Ag2AlSn in P4/mmm, No. 123 | HISS | calculated VBM–CBM gap: 0.0 eV
Be2TeS in I-42d, No. 122 | r²SCAN (remark: signs depend on the cell's orientation) | linear electro-optic coefficient r63: -0.43 pm/V
Cs2CaCdP2 in P-4m2, No. 115 | r2SCAN+rVV10 | cesium electric field gradient (V_zz): 1.45 ×10²¹ V/m² | (V_xx − V_yy)/V_zz at the Cs site: 0.52 | magnitude of e²qQ/h at the Cs site: 0.120 MHz | Cs NQR frequency ν_NQR (highest line): 0.025 MHz | calcium electric field gradient (V_zz): 1.26 ×10²¹ V/m² | (V_xx − V_yy)/V_zz at the Ca site: 0.00
HfZr2S2Te4 in Cm, No. 8, -1.2% biaxial strain parallel to (001) | SG4 | N(E) within ~0.2 eV of E_F: 0.254 states/eV per atom
F-43m CdS(100) on F-43m InP(100), fit 2 | r2SCAN+rVV10 with dielectric-dependent hybrid r2SCAN band edges (remark: this method missed its lab check) | conduction band offset of CdS with respect to InP: 0.24 eV [expt.: the interface of CdS with InP: conduction band offset 0.56 eV (in size, p-InP on N-CdS, C-V intercept)]
SrMnSO6 in P312, No. 149 | TM | maximum local spin moment: 2.673 Bohr magnetons
BiSb7Te12 in C2/m, No. 12 | HSE | calculated VBM–CBM gap: 0.5 eV
SrMn2As2 in Pnma | r²SCAN | V/N: 22 A^3/atom